Fr3Lu(PO4)2 [P-3m1, #164], Mg replacing Lu (MgLu), in the growth that favours it most / r²SCAN with HSE06 band edges (remark: further charges may be stable) / formation energy with Fermi level at valence band top (charge 0) 1.84 eV / formation energy with Fermi level at valence band top (charge -1) 3.50 eV
TlAgTe [Pnma, #62], Ag-on-Tl antisite (AgTl), in the growth that favours it most / r²SCAN+rVV10 with HSE06 band edges / formation energy with Fermi level at valence band top (charge 0) 0.63 eV / formation energy with Fermi level at valence band top (charge -1) 1.71 eV / formation energy with Fermi level at valence band top (charge -2) 2.36 eV
Rb2(C6HO4Cl2)2(C6H2O4Cl2)·6H2O [P-1], N on O's site, site 2i at 0.11 0.37 0.54, in equilibrium with the phases into which the crystal would decompose / r²SCAN+rVV10 with HSE06 band edges (remark: further charges may be stable) / formation energy with Fermi level at valence band top (charge -1) 2.38 eV
CsAu2F7 [C2/c, #15], S replacing F (SF), site 4e at 0 0.68 0.25, in the growth that favours it most / r²SCAN with HSE06 band edges / formation energy with Fermi level at valence band top (charge +1) 2.84 eV / formation energy with Fermi level at valence band top (charge 0) 4.70 eV / formation energy with Fermi level at valence band top (charge -1) 7.92 eV
Sr6ZrO8 [Fm-3m], interstitial O, in the growth that favours it most / r²SCAN with HSE06 band edges / formation energy with Fermi level at valence band top (charge +1) 0.55 eV / formation energy with Fermi level at valence band top (charge 0) 1.31 eV / formation energy with Fermi level at valence band top (charge -1) 4.27 eV / formation energy with Fermi level at valence band top (charge -2) 7.78 eV
alpha-Sr3(PO4)2 [R-3m], S on O's site, site 6c at 0 0 0.33, in the growth that favours it most / r²SCAN with HSE06 band edges / formation energy with Fermi level at valence band top (charge +2) -1.84 eV / formation energy with Fermi level at valence band top (charge +1) -0.15 eV / formation energy with Fermi level at valence band top (charge 0) 1.30 eV / formation energy with Fermi level at valence band top (charge -1) 8.39 eV / formation energy with Fermi level at valence band top (charge -2) 13.90 eV
In3PO4 [P63, #173], Cu at an interstitial site (Cu_i), in the growth that favours it most / r²SCAN with HSE06 band edges / formation energy with Fermi level at valence band top (charge +1) 0.53 eV
quartz (SiO2) [P3221, #154], F replacing O (FO), in the growth that favours it most / r²SCAN with HSE06 band edges / formation energy with Fermi level at valence band top (charge +1) -2.83 eV / formation energy with Fermi level at valence band top (charge 0) 2.61 eV / formation energy with Fermi level at valence band top (charge -1) 7.62 eV
Li3BO3 [P21/c], Si on B's site, in the growth that favours it most / r²SCAN with HSE06 band edges / formation energy with Fermi level at valence band top (charge +1) -2.58 eV / formation energy with Fermi level at valence band top (charge 0) 2.63 eV / formation energy with Fermi level at valence band top (charge -1) 7.20 eV
BiSc(BO3)2 [R-3], interstitial O, in the growth that favours it most / r²SCAN with HSE06 band edges (remark: further charges may be stable) / formation energy with Fermi level at valence band top (charge +1) 2.45 eV / formation energy with Fermi level at valence band top (charge 0) 3.08 eV / formation energy with Fermi level at valence band top (charge -1) 4.63 eV / formation energy with Fermi level at valence band top (charge -2) 5.74 eV
GaAl3P4 [P-43m, #215], Ga-site vacancy (VGa), in the growth that favours it most / r²SCAN with HSE06 band edges (remark: further charges may be stable) / formation energy with Fermi level at valence band top (charge -3) 7.88 eV
Nb3SBr7 [P3m1, #156], O replacing Br (OBr), site 3d at 0.83 0.17 0.73, in the growth that favours it most / r²SCAN+rVV10 with HSE06 band edges / formation energy with Fermi level at valence band top (charge +1) 0.44 eV / formation energy with Fermi level at valence band top (charge 0) 0.81 eV / formation energy with Fermi level at valence band top (charge -1) 2.03 eV